DFT results

Task: estimate the r²SCAN+rVV10 result for CsSn2Br5 in I4/mcm.
Answer: C11 26.5 GPa, C12 13.7 GPa, C13 8.8 GPa, C33 19.0 GPa, C44 10.6 GPa and C66 14.0 GPa

Q: What does r2SCAN meta-GGA give for triclinic O₁₁Pd₄Sr₄ in P1?
A: The C24 is 1.6 GPa, the C25 is 3.2 GPa, the C26 is 16.6 GPa, the C34 is -10.1 GPa, the C35 is -7.0 GPa and the C36 is -2.5 GPa.

Q: What does r2SCAN meta-GGA give for orthorhombic B₃RuV in Cmcm?
A: The C11 is 454 GPa, the C12 is 254 GPa, the C13 is 177 GPa, the C22 is 526 GPa, the C23 is 176 GPa and the C33 is 568 GPa.

Q: What does r²SCAN+U give for triclinic Mg₂O₆SnV in P1?
A: The C11 is 326 GPa, the C12 is 125 GPa, the C13 is 107 GPa, the C22 is 311 GPa, the C23 is 113 GPa and the C33 is 300 GPa.